Simulation summary

With GGA-PBEsol, we obtain for a (10-10) film of YbZnPb (≈8 Å thick, Zn → Hg substitution at the outermost Zn sites) a work function of 4.44 eV.
With r²SCAN, we obtain for TiRh5 (Cmmm) a unscreened plasma energy of free electrons of 5.24 eV, a least unscreened plasma energy over polarisations of 4.11 eV, a lowest plasmon of 9.64 eV, a plasmonic quality −ε1/ε2 at 633 nm of 0.39, a sunlight absorbed by an opaque piece of 26 % and a daylight through a 10 nm film of 10 %.
With r²SCAN, we obtain for IrPtGe₂ (No. 26) a reflectance (450 nm) of 49 %, a reflectance (550 nm) of 49 %, a reflectance (633 nm) of 48 % and a reflectance (650 nm) of 48 %.
Calculations on Mn₃Fe₃Si₂ (No. 160) with r²SCAN yield a plasma frequency of 2.72 eV, a rms Fermi velocity of 2.61 ×10⁵ m/s, a resistivity times mean free path of 19.1 ×10⁻¹⁶ Ω m², a lowest plasma frequency of 1.66 eV, a highest plasma frequency of 3.12 eV and a resistivity times mean free path along best axis of 14.7 ×10⁻¹⁶ Ω m².
Calculations on Na₂(HPO₃F)₂·5H₂O (No. 15) with r²SCAN+rVV10 yield an energy above hull of 8 meV/atom, a cohesive energy of 4.08 eV/atom and a density of 1.94 g/cm³.
Calculations on CeFeSi (P4/nmm) with r²SCAN yield a states at the Fermi level of 0.92 per eV per atom.
Calculations on CaNiPd (No. 74) with r²SCAN yield a quadrupole coupling size (Ni) of 8.85 MHz, a highest NQR line (Ni) of 4.70 MHz, a field gradient Vzz (Pd) of -12.4 ×10²¹ V/m², a field gradient's asymmetry (Pd) of 0.34, a quadrupole coupling size (Pd) of 197 MHz and a highest NQR line (Pd) of 57.9 MHz.
With r²SCAN, we obtain for In3Ga2AsP4 (Imm2) a volume of 24.0 Å³ per atom.
With PET-OMat-S (machine-learned potential), we obtain for FeCo₂Pb (No. 225) a lowest optical phonon at the zone centre (negative if imaginary) of 144.0 cm⁻¹.
With GGA-PBEsol, we obtain for LuIrSi₃ (No. 107) a calculated band gap of 0.00 eV.
With HSE, we obtain for Ga₃Al₂AsSb₄ (No. 44) (-0.75% [010] uniaxial strain) a calculated smallest direct gap of 0.984 eV, an energy relative to the unstrained cell of 0.458 meV/atom and a uniaxial stress, positive in tension of -0.707 GPa.
Calculations on an orthorhombic Ba₂ZnAs₂(110)/rhombohedral Ge₄As₂Te₇(0001) heterostructure with r²SCAN+rVV10 with HSE06 band edges yield a valence offset (film less substrate) of 0.00834 eV and a conduction offset (film less substrate) of 0.960 eV.
With r²SCAN + spin-orbit coupling, we obtain for YBiO4 (I41/a) (remark: The undoped crystal's own electrons and holes change the coefficient by 10 μV/K or more up to 10¹⁸ per cm³ at 900 K, and the second set's often at heavier doping and lower temperature too. Those values hang on the gap, and on giving electrons and holes the same relaxation time. r2SCAN usually makes a gap too narrow. HSE06 gives these bands a gap of 2.52 eV) a undoped Seebeck coefficient with scattering by density of states (900 K) of -745 μV/K.
With r²SCAN+rVV10 shifted to the HSE06 gap, we obtain for C8H6Br2Cl2CuN4 (P21/c) a refractive index at 589 nm (perpendicular to the bc plane) of 1.77, a refractive index at 589 nm (along c) of 1.96 and a refractive index at 589 nm (along b) of 2.05.
With r²SCAN, we obtain for AmZrF6 (Cmme) a distance to the next valence band of its spin of 0.00 eV.
With r²SCAN+U, we obtain for MgAl₂VO₆ (No. 1) (600 K) a frequency below which heat is carried in 100 nm grains (50%) of 136 cm-1 and a frequency below which heat is carried in 100 nm grains (90%) of 354 cm-1.